First-principles data

amorphous Si85Al8Ti7 oxide
functional: HSE06 hybrid DFT
remark: a learned potential made the glass
calculated gap with tail states: 4.823 eV

amorphous Si0.66Mg0.34O1.47N0.13
functional: HSE06 hybrid DFT
remark: a learned potential made the glass
calculated gap with tail states: 4.653 eV